Simulation summary

formula; symmetry; theory; result
RaLiF3; #194; r2SCAN+rVV10; "cell volume V 266.2 Å³; number of formula units Z 4"
Ru3La11C18; #148; r2SCAN; cell volume (hexagonal axes, 192 atoms) 3354 Å³